Formula; Symmetry; Method; Volume-normalized absorption cross section of a small nanosphere in water (400–700 nm) [μm²/μm³]; Volume-normalized absorption cross section of a small nanosphere in water (700–1350 nm) [μm²/μm³]
BaMg6Si2; P4/mmm; r2SCAN; 13; 4.6